Simulation summary

PBEsol predicts that trigonal CsZnBiBr₆ (P312) has a conventional cell volume (9 atoms) of 348.1 Å³ and a volume per atom of 38.68 Å³.
PBEsol predicts that trigonal CdMgS₂ (P3m1) has a conventional cell volume of 94.76 Å³ and a number of formula units Z of 1.
PET-OMat-S (machine-learned potential) predicts that orthorhombic PtNiSi₂ (Pmn2₁) has a conventional cell volume of 110.6 Å³ and a number of atoms in the cell of 8.
r2SCAN predicts that KTl2AgF8 (Pmmm) has a conventional cell volume of 174.2 Å³ and a number of atoms in the cell of 12.
r2SCAN gives Tl2CuBeF6 (C2/c) a conventional cell volume (40 atoms) of 623.2 Å³.
r2SCAN+D3(BJ) predicts that trigonal AgAlTe₂ (P3m1) has a conventional cell volume of 105.8 Å³ and a number of atoms in the cell of 4.
PBEsol gives H2MnFeO4 (Pmc21) a conventional cell volume (Z = 2) of 128.0 Å³ and a volume per atom of 8.003 Å³.
r2SCAN+rVV10 predicts that monoclinic Rb₂MgThTe₄ (P2/m) has a conventional cell volume (Z = 1) of 296.2 Å³.
r2SCAN predicts that monoclinic Ba₃B₂ (C2/m) has a conventional cell volume of 3150 Å³ and a number of formula units Z of 16.
MACE-MPA-0 (machine-learned potential) gives Ba2PtZnSb2 (Amm2) a conventional cell volume of 374.1 Å³ and a number of atoms in the cell of 12.
HSE12s predicts that YTiCu5Pd (Pmm2) has a conventional cell volume of 121.5 Å³, a number of atoms in the cell of 8 and a volume per atom of 15.19 Å³.
r2SCAN gives BaYAg2 (P4/mmm) a conventional cell volume (4 atoms) of 113.2 Å³.